DFT results

According to r2SCAN shifted to the HSE06 gap, Cd$_{3}$SeF$_{4}$ (Cc) has a refractive index at 589 nm (at 27° from c) of 1.94, a refractive index at 589 nm (along b) of 1.95 and a refractive index at 589 nm (at 45° from a) of 1.96.

According to r2SCAN+rVV10 shifted to the HSE06 gap, C6H2Cl3OTl (C2/c) has a refractive index at 589 nm (along b) of 1.84, a refractive index at 589 nm (nearly perpendicular to the ab plane) of 2.10 and a refractive index at 589 nm (at 9° from a) of 2.21.

According to r2SCAN+rVV10 shifted to the HSE06 gap, MnSb$_{2}$N$_{4}$H$_{8}$S$_{4}$ (C2/c) has a refractive index at 589 nm (at 24° from c) of 2.37, a refractive index at 589 nm (along b) of 2.48 and a refractive index at 589 nm (at 27° from a) of 2.71.

According to r2SCAN shifted to the HSE06 gap, BaSbAsO$_{6}$ (P312) has a refractive index at 589 nm (across c) of 1.83 and a refractive index at 589 nm (along c) of 1.80.